Calculated properties

| compound | symmetry | system | method | remark | specific surface energy [J m⁻²] |
|---|---|---|---|---|---|
| SnCaBa(001) slab | Pnma, orthorhombic | - | r2SCAN meta-GGA | - | 0.6 |
| Au$_4$HfSc(11$\bar{2}$) slab | C2/m, monoclinic | - | DFT (PBEsol) | - | 1.4 |
| NiTiGe$_2$(100) slab | P4/nmm, tetragonal | film thickness 7.4 Å | DFT-LDA | doubtful: it includes the strain energy of another functional's geometry | 1.9 |
| hexagonal Pd$_2$Ge(20$\bar{2}$1) slab | - | - | RPBE | - | 1.0 |
| V4Si2C | Pbam | (130) surface, ending in V over V and V | r2SCAN meta-GGA | - | 2.7 |
| Ni7GaP2 | I4/mmm | (100) surface, 5.4 Å film | WC | doubtful: it includes the strain energy of another functional's geometry | 2.2 |
| nickel dioxide(311) slab | Fd$\bar{3}$m, cubic | NM calculation | r2SCAN+U | may be polar | 2.0 |
| Ag$_3$Au(010) slab | C2/m, monoclinic | film thickness 8.6 Å | EAM (force field) | - | 1.1 |
| ordered In$_{0.25}$Ga$_{0.75}$As$_{0.25}$Sb$_{0.75}$(010) slab | Cm, monoclinic | film thickness 5.5 Å | PET-MAD-S 1.6 (machine-learned potential) | - | 0.2 |
| Ag2ZnSiS4 | I-4 | (110) surface | r2SCAN+rVV10 | - | 0.7 |
| Zn(OH)$_2$·H$_2$O(10$\bar{1}$0) slab | P31c, trigonal | - | r2SCAN meta-GGA | - | 0.3 |
| Mg11Zn4ScS16 | I4/mmm | (310) surface | r2SCAN meta-GGA | - | 0.6 |
| aluminum niobate(110) slab | I4$_1$md, tetragonal | film thickness 9.1 Å | r2SCAN meta-GGA | - | 1.1 |
| Mg5In3 | Fmmm | (111) surface | r2SCAN+rVV10 | - | 0.8 |
| cesium manganese bromide(10$\bar{1}$0) slab | P6$_3$/mmc, hexagonal | film thickness 6.5 Å | SevenNet-l3i5 (machine-learned potential) | not the ground state | 0.0 |
| Au2Ag8In | C2/m | (001) surface, 6.2 Å film | PET-OMat-S (machine-learned potential) | - | 1.0 |
| RhBiO$_3$(011) slab | Cmcm, orthorhombic | - | r2SCAN meta-GGA | - | 1.1 |
| RhGdSi(100) slab | Pnma, orthorhombic | outermost layer a half layer of Gd, subsurface a half layer of Gd and Rh | r2SCAN meta-GGA | - | 1.6 |
| Rb$_4$OBr$_2$(100) slab | I4/mmm, tetragonal | film thickness 5.4 Å | SevenNet-0 (machine-learned potential) | - | 0.1 |
| Sn$_5$In$_2$Ir$_5$(112) slab | I4mm, tetragonal | - | r2SCAN meta-GGA | - | 1.3 |
| ScCo2Ge | Fm-3m | (111) surface | r2SCAN meta-GGA | - | 1.9 |
| Bi$_2$AuRb$_2$Cs$_3$(10$\bar{1}$0) slab | R$\bar{3}$m, rhombohedral | film thickness 5.5 Å | PET-OMat-S (machine-learned potential) | - | 0.2 |
| InPt$_2$Pr$_2$(210) slab | P4/mbm, tetragonal | - | r2SCAN meta-GGA | - | 1.1 |
| Al$_8$C$_3$N$_4$(10$\bar{1}$1) slab | R$\bar{3}$m, rhombohedral | outermost layer Al, subsurface N, Al, C, Al, N, Al and C | r2SCAN meta-GGA | - | 1.6 |